formula & space group & functional & result \\
\hline
BP & P63/mmc & rev-vdW-DF2 & unit cell volume 63.42 Å³; number of atoms in the cell 4 \\
TiMoN2 & Imm2 & r2SCAN+rVV10 & unit cell volume (8 atoms) 78.08 Å³ \\
YCd & Pm$\bar{3}$m & PET-OMAD-S (machine-learned potential) & unit cell volume (2 atoms) 50.21 Å³ \\
NbRh2Pt & P4/mmm & PET-MAD-S 1.6 (machine-learned potential) & unit cell volume 59.15 Å³; number of formula units Z 1; volume per atom 14.79 Å³ \\
Ba$_2$LuNpO$_6$ & Fm$\bar{3}$m & r2SCAN & unit cell volume (Z = 4) 645.6 Å³ \\
Ba3SrTa2O9 & P-3m1 & LDA & unit cell volume 222.2 Å³; number of atoms in the cell 15 \\
MgCrCl$_6$ & R$\bar{3}$ & r2SCAN & unit cell volume (hexagonal axes, Z = 3) 514.7 Å³ \\
Zn3SSeTe & Cm, monoclinic & revPBE+D3(BJ) & unit cell volume 282.6 Å³; number of atoms in the cell 12 \\
lonsdaleite elemental silicon & - & r2SCAN & unit cell volume (4 atoms) 80.64 Å³ \\
silver tetrachloroaluminate (AgAlCl$_4$) & P$\bar{1}$ & PET-OMat-S+D3(BJ) (machine-learned potential) & unit cell volume (6 atoms) 134.7 Å³; volume per atom 22.45 Å³ \\
GaAlO$_3$ & R3c & r2SCAN & unit cell volume (hexagonal axes) 271.2 Å³; number of atoms in the cell 30; volume per atom 9.040 Å³ \\
Pd$_2$Ni$_2$SiGe$_3$ & Pm & PBEsol & unit cell volume (8 atoms) 113.8 Å³; volume per atom 14.23 Å³ \\
Pb$_3$C$_2$Ge & C222$_1$ & PBEsol & unit cell volume (Z = 4) 549.2 Å³ \\
Mg$_3$HgS$_4$ & P$\bar{4}$3m & r2SCAN & unit cell volume 187.5 Å³; number of formula units Z 1 \\
Al$_2$CTe & I$\bar{4}$2d & r2SCAN+rVV10 & unit cell volume 296.8 Å³; number of atoms in the cell 16 \\
Ni$_2$PdAuSn$_2$ & P4/nmm & PBEsol & unit cell volume (12 atoms) 196.2 Å³ \\
nickel beryllide (NiBe) & Pm$\bar{3}$m & r2SCAN & unit cell volume 17.36 Å³; number of formula units Z 1 \\
Ga$_3$Al$_3$SbP$_2$As$_3$ & Cm & vdW-DF2 & unit cell volume 603.9 Å³; number of atoms in the cell 24 \\
GaAl3N4 & C2/m & PBEsol & unit cell volume (16 atoms) 137.1 Å³; volume per atom 8.568 Å³ \\
LuIrBe & P6$_3$/mmc & r2SCAN & unit cell volume (Z = 2) 99.42 Å³ \\
LiBiPb2O6 & R3 & PBEsol & unit cell volume (hexagonal axes) 419.0 Å³; number of formula units Z 3 \\
B$_2$Al$_4$As$_5$P & P3m1 & SevenNet-l3i5 (machine-learned potential) & unit cell volume (12 atoms) 239.5 Å³ \\
TaV15P64 & C2 & r2SCAN & unit cell volume 2654 Å³; number of formula units Z 2 \\
Na$_3$MgPd$_2$Hg$_4$ & P4/mbm & PBEsol & unit cell volume (20 atoms) 425.4 Å³ \\
Gd3ScO & Pm-3m & r2SCAN & unit cell volume (Z = 1) 119.1 Å³ \\
TiSi$_3$O$_8$ & C222 & PBEsol & unit cell volume (24 atoms) 224.6 Å³; volume per atom 9.360 Å³ \\
SnGeSe3 & P21/c & r2SCAN+rVV10 & unit cell volume (Z = 4) 550.0 Å³; volume per atom 27.50 Å³ \\
CuFe5O8 & F-43m & r2SCAN+U+rVV10 & unit cell volume 597.5 Å³; number of atoms in the cell 56 \\
SrAl$_2$I$_8$ & P2/c & r2SCAN+rVV10 & unit cell volume (22 atoms) 931.0 Å³ \\
ScCoSb & Pnma & r2SCAN & unit cell volume 216.2 Å³; number of atoms in the cell 12 \\
Co2PF & R-3m & PET-OMAD-S (machine-learned potential) & unit cell volume (hexagonal axes) 119.6 Å³; number of formula units Z 3 \\
gamma-CuTi-type TiAg & - & r2SCAN & unit cell volume (4 atoms) 68.52 Å³; volume per atom 17.13 Å³ \\